DFT results

Ba-Au-Ga compound BaAuGa (space group P6₃/mmc, #194)
functional: r²SCAN
magnetic moment: 0.00 μB/formula unit

Co-Pd compound Co₂Pd (space group P4/mmm, #123)
functional: TPSS
remark: another spin order may be lower
total spin moment per formula unit: 4.40 μB

Mg8FeIn7F40 (space group C2)
functional: r²SCAN
remark: the magnetic order is undecided
total spin moment: 5.00 μB per formula unit

magnesium platinum oxide MgPtO₃ (space group R3̄, #148)
functional: HSE06
magnetic moment: 0.00 μB/formula unit

barium strontium vanadium sulfide BaSrV₂S₆ (space group P6̄m2, #187)
functional: RPBE
remark: another spin order may be lower
magnetic moment: 1.55 μB per formula unit

Bi2Co4O9 (space group Pbam)
functional: PBE+U
total spin moment per formula unit: 0.00 μB

orthorhombic lutetium tungstate
functional: r²SCAN
magnetic moment: 0.00 μB per formula unit

corundum-type cobalt(III) oxide
functional: r2SCAN+U
magnetic moment per formula unit: 0.00 μB